First-principles data

| Formula | Symmetry | Theory | Remark | Result |
|---|---|---|---|---|
| Ni<sub>2</sub>AuAg | Fm-3m, No. 225 | GAM | - | unit cell volume 238.6 Å³; number of atoms in the cell 16 |
| YGaN<sub>2</sub> | P-3m1, No. 164 | PET-OMat-S (machine-learned potential) | - | unit cell volume 147.3 Å³; number of formula units Z 3; volume per atom 12.28 Å³ |
| Ir<sub>2</sub>Cu | P4/mmm, No. 123 | PET-OMat-S (machine-learned potential) | - | unit cell volume (Z = 1) 46.37 Å³ |
| WRu<sub>2</sub>Ir | Cmcm, No. 63 | DFT-LDA | - | unit cell volume (Z = 4) 220.3 Å³; volume per atom 13.77 Å³ |
| InAl<sub>6</sub>BN<sub>8</sub> | P3m1, No. 156 | PET-OMat-S (machine-learned potential) | - | unit cell volume 171.3 Å³; number of atoms in the cell 16; volume per atom 10.71 Å³ |
| MgAgAs-type LuAuSn | - | PW91 | - | unit cell volume 294.8 Å³; number of formula units Z 4 |
| SrMoF<sub>6</sub> | P312, No. 149 | HSE06 hybrid DFT | - | unit cell volume 138.0 Å³; number of formula units Z 1 |
| Ni3In | P63/mmc | r2SCAN meta-GGA | - | unit cell volume 101.3 Å³; number of atoms in the cell 8; volume per atom 12.67 Å³ |
| GaAl<sub>3</sub>AsSb<sub>3</sub> | P3m1, No. 156 | PET-OMat-S (machine-learned potential) | - | unit cell volume 229.5 Å³; number of formula units Z 1; volume per atom 28.68 Å³ |
| Cs<sub>2</sub>LiRhCl<sub>6</sub> | P-3m1, No. 164 | vdW-DF3-opt2 | - | unit cell volume 259.3 Å³; number of atoms in the cell 10 |
| Ta<sub>3</sub>VN<sub>4</sub>O<sub>4</sub> | Cm, No. 8 | GGA-PBEsol | - | unit cell volume (Z = 2) 309.6 Å³ |
| MnNiPdS<sub>6</sub> | P312, No. 149 | rVV10 | not the ground state; doubtful: it relaxed to a cell whose proportions differ from the given one's by over 8% | unit cell volume 158.4 Å³; number of atoms in the cell 9 |
| wurtzite BN | - | PET-OMat-S (machine-learned potential) | - | unit cell volume 23.86 Å³; number of atoms in the cell 4; volume per atom 5.964 Å³ |
| LiRhS<sub>2</sub> | P-3m1, No. 164 | r2SCANh | - | unit cell volume (Z = 1) 62.60 Å³ |
| TiAl3 | Fmmm | BEEF-vdW | - | unit cell volume (Z = 4) 253.4 Å³; volume per atom 15.84 Å³ |
| CuIn<sub>2</sub>PS<sub>2</sub> | I-4m2, No. 119 | r2SCAN meta-GGA | - | unit cell volume (Z = 2) 272.3 Å³ |
| CsRbO<sub>2</sub>Cl | Cm, No. 8 | MACE-MPA-0 (machine-learned potential) | - | unit cell volume (Z = 2) 311.5 Å³ |
| TiTaCo<sub>6</sub> | P4/mmm, No. 123 | EAM (force field) | - | unit cell volume (Z = 1) 99.88 Å³; volume per atom 12.49 Å³ |
| NiPdIn<sub>2</sub> | C2/m, No. 12 | r2SCAN meta-GGA | - | unit cell volume (Z = 4) 285.1 Å³ |
| CoRuSi<sub>2</sub> | P4mm, No. 99 | PET-OMat-S (machine-learned potential) | - | unit cell volume (4 atoms) 49.60 Å³ |
| ordered Ba<sub>0.5</sub>Sr<sub>0.5</sub>F<sub>2</sub> | R-3m, No. 166 | DFT-LDA | - | unit cell volume (hexagonal axes, 18 atoms) 305.1 Å³ |
| L12-ordered Pt<sub>3</sub>Ni | - | GGA-PBE | - | unit cell volume 58.34 Å³; number of formula units Z 1; volume per atom 14.58 Å³ |
| CdZn7Se8 | F-43m | r2SCAN+rVV10 | - | unit cell volume 1481 Å³; number of formula units Z 4; volume per atom 23.14 Å³ |
| MgFePd<sub>6</sub> | P4/mmm, No. 123 | SevenNet-l3i5 (machine-learned potential) | - | unit cell volume 120.6 Å³; number of formula units Z 1; volume per atom 15.07 Å³ |